Task: estimate the r2SCAN shifted to the HSE06 gap result for Li$_4$SrBr$_6$ [Cmcm, orthorhombic].
Answer: refractive index at 589 nm (along a) 1.85, refractive index at 589 nm (along b) 1.84 and refractive index at 589 nm (along c) 1.84

Task: estimate the DFT (r2SCAN) result for ordered Ba$_{0.5}$Sr$_{0.5}$GaSi [P$\bar{3}$m1, trigonal].
Answer: permittivity at 633 nm (ε1) 11 and permittivity at 633 nm (ε2) 8.7

Task: estimate the DFT (r2SCAN) result for Rh$_6$Zn$_5$Sn [Cmmm, orthorhombic].
Answer: resistivity times mean free path along worst axis 11.5 ×10⁻¹⁶ Ω m²

Q: What does DFT (r2SCAN) give for LaGa$_3$SnS$_7$ [P2$_1$/c, monoclinic]?
A: The volume is 24.2 Å³/atom.